## CdNiPd2O6 (space group #65), temperature: 300
r2SCAN+U results
phonon thermal conductivity in the c direction at 300 K from the BTE with r2SCAN+U force constants: 40.59 W/(m K)
r2SCAN+U isotope effect P = κ_pure/κ_nat − 1 on the lattice thermal conductivity at 300 K: 4.0 %